Compound  Symmetry  System  Method  Remark  Lowest stable charge state q_min [e]
zinc-blende GaAs  F-43m  substitutional Cu impurity at the Ga site next to the As vacancy (Cu_Ga–V_As)  HSE06 hybrid DFT  the host may rearrange around Cu_Ga–v_As(-3); shallow levels aren't counted  -3
α-quartz GeO2  -  substitutional Si impurity at the Ge site next to the Ge vacancy (Si_Ge–V_Ge)  HSE06 hybrid DFT  Si_Ge–v_Ge(-4) may not be converged; Si_Ge–v_Ge can rearrange into a lower defect; shallow levels aren't counted  -4
zincite (ZnO)  -  substitutional S impurity at the O site (S_O)  HSE06 hybrid DFT  shallow levels aren't counted  0